At the r2SCAN+rVV10 and r2SCAN level, ordered CdTe0.5Se0.5 in P-4m2, #115 shows a Raman shift Δν̃ of the most intense peak of 134 cm-1, an integrated intensity of the strongest Raman line as a percentage of the total of 80, an absolute Raman scattering efficiency of the strongest line of 600 ×10⁻⁹ per cm per sr, a combined scattering efficiency of all Raman-active modes of 750 ×10⁻⁹ per cm per sr and a directionally averaged high-frequency permittivity of 7.11.